First-principles data

According to r2SCAN+U, the (010) K2FeSO4F3 surface in Pbcn (outermost layer 2 O, subsurface S, 2 O, 2 K, F and 2 F, from the bulk band edges) has a surface electron affinity χ of 5.0 eV.
At the r²SCAN level, the (101) surface of SrRuO4 in I41/a (ending in O over O, Ru and O, from the bulk band edges) shows a surface electron affinity χ of 5.8 eV.